Computed values

r2SCAN+U run on orthorhombic MgFeSiO4 [Pnma, No. 62], 600 K finished: frequency below which heat is carried in 100 nm grains (50%) = 106 cm-1, frequency below which heat is carried in 100 nm grains (90%) = 339 cm-1
r2SCAN run on rhombohedral Y6SeO12 [R-3, No. 148], 300 K finished: frequency below which heat is carried in 100 nm grains (50%) = 84 cm-1, frequency below which heat is carried in 100 nm grains (90%) = 202 cm-1